Calculated properties

1. rhombohedral InGaO<sub>3</sub> (space group R3c, No. 161), (11-20) face, 10.5 Å film: HSE06@PBE surface ionization energy 8.31 eV
2. La2AlCl (space group #141): r2SCAN+rVV10 volume 28.9 Å³/atom
3. rhombohedral boron nitride (space group R3m, No. 160): HSE06 calculated band gap 5.53 eV [observed: BN (hexagonal, P63/mmc): band gap 5.9 eV]
4. CaSnN2 (space group #166): PBEsol lowest optical phonon at the zone centre (negative if imaginary) 76.60 cm⁻¹
5. monoclinic Mn<sub>2</sub>ScO<sub>4</sub>H (space group P2/c, No. 13): r2SCAN+rVV10 density 4.04 g/cm³, energy above competing phases 37 meV/atom, cohesive energy 5.47 eV/atom
6. hexagonal Li<sub>2</sub>MnAgB<sub>4</sub> (space group P-6m2, No. 187): r2SCAN+rVV10 calculated band gap 0.00 eV
7. trigonal CsLuMo<sub>2</sub>O<sub>8</sub> (space group P-3m1, No. 164): r2SCAN electronic permittivity 2.83, lowest optical vibration at Γ 33 cm⁻¹, highest vibration at Γ, with the longitudinal shift 975 cm⁻¹
8. rhombohedral Zn<sub>5</sub>SSe<sub>2</sub>Te<sub>2</sub> (space group R3m, No. 160): PBE (remark: doubtful: the differences between the cells may be largely numerical noise or rounding) hole mass (harmonic mean over directions) 0.201 m_e
9. FrLaO2 (space group P63/mmc): HSE06 energy above competing phases -14 meV/atom
10. monoclinic Si<sub>2</sub>PF<sub>11</sub> (space group Cm, No. 8), element: P: the Bethe-Salpeter equation for an X-ray absorption spectrum (on r2SCAN's bands) cross-section at the first peak of the P K edge by the Bethe-Salpeter equation 1.276 Mb
11. Janus SnSSe (space group P3m1, No. 156), +3% biaxial strain in the (0001) plane: LDA (remark: without LO-TO splitting) highest zone-center phonon 282 cm-1
12. monoclinic Cs<sub>4</sub>Cr<sub>3</sub>Br<sub>2</sub>Cl<sub>10</sub> (space group Cm, No. 8): r2SCAN (remark: the magnetic order is undecided) largest atomic moment 3.40 μB, magnetisation 0.08 T, lead of parallel spins over the best other order -1 meV per magnetic atom